r²SCAN run on Sr-Mg-Rh compound SrMg2Rh [Cmcm] finished: reflectance (450 nm) = 57 %, reflectance (550 nm) = 60 %, reflectance (633 nm) = 62 %, reflectance (650 nm) = 62 %
r²SCAN run on PtZn8Ga2 [C2/m] finished: reflectance (450 nm) = 75 %, reflectance (550 nm) = 73 %, reflectance (633 nm) = 74 %, reflectance (650 nm) = 74 %
r²SCAN run on Ba2CaAu3Sn4 [P-4m2] finished: reflectance (450 nm) = 47 %, reflectance (550 nm) = 49 %, reflectance (633 nm) = 53 %, reflectance (650 nm) = 53 %
r²SCAN run on Mg4Pd2Au3 [C2/m] finished: reflectance (450 nm) = 51 %, reflectance (550 nm) = 70 %, reflectance (633 nm) = 81 %, reflectance (650 nm) = 82 %
r²SCAN run on Ni-Rh-Al compound NiRh4Al5 [P4/mmm] finished: reflectance (450 nm) = 42 %, reflectance (550 nm) = 45 %, reflectance (633 nm) = 49 %, reflectance (650 nm) = 50 %
r²SCAN run on NbWMo2 [Fm-3m] finished: reflectance (450 nm) = 58 %, reflectance (550 nm) = 53 %, reflectance (633 nm) = 58 %, reflectance (650 nm) = 60 %
r²SCAN run on Mg-Hf compound MgHf [P4/nmm] finished: reflectance (450 nm) = 62 %, reflectance (550 nm) = 62 %, reflectance (633 nm) = 61 %, reflectance (650 nm) = 61 %
r²SCAN run on Ru-Ir-Cu compound RuIrCu [P4/nmm] finished: reflectance (450 nm) = 73 %, reflectance (550 nm) = 70 %, reflectance (633 nm) = 72 %, reflectance (650 nm) = 72 %
r²SCAN run on Mg-Ni-Rh-In compound Mg3NiRh2In3 [P-62m] finished: reflectance (450 nm) = 50 %, reflectance (550 nm) = 56 %, reflectance (633 nm) = 62 %, reflectance (650 nm) = 62 %
r²SCAN run on BaRuIrSi2 [I-4m2] finished: reflectance (450 nm) = 37 %, reflectance (550 nm) = 40 %, reflectance (633 nm) = 41 %, reflectance (650 nm) = 42 %
r²SCAN run on Pt2PdIn [I-4m2] finished: reflectance (450 nm) = 57 %, reflectance (550 nm) = 59 %, reflectance (633 nm) = 59 %, reflectance (650 nm) = 60 %
r²SCAN run on Ni-Cu-Zn compound Ni5CuZn3 [P-62m] finished: reflectance (450 nm) = 46 %, reflectance (550 nm) = 60 %, reflectance (633 nm) = 64 %, reflectance (650 nm) = 65 %
r²SCAN run on Ca-Pd-Pt-Al compound Ca2PdPt3Al4 [P-4m2] finished: reflectance (450 nm) = 60 %, reflectance (550 nm) = 65 %, reflectance (633 nm) = 71 %, reflectance (650 nm) = 71 %
r²SCAN run on Sr-Sc-In compound SrScIn2 [Pmma] finished: reflectance (450 nm) = 53 %, reflectance (550 nm) = 57 %, reflectance (633 nm) = 54 %, reflectance (650 nm) = 54 %
r²SCAN run on Zr-Cu-Ga compound ZrCu3Ga [P2_1/m] finished: reflectance (450 nm) = 49 %, reflectance (550 nm) = 51 %, reflectance (633 nm) = 57 %, reflectance (650 nm) = 57 %
r2SCAN+rVV10 run on Y5Pd2Te2 (yttrium palladium telluride) [Cmce] finished: reflectance (450 nm) = 32 %, reflectance (550 nm) = 30 %, reflectance (633 nm) = 46 %, reflectance (650 nm) = 47 %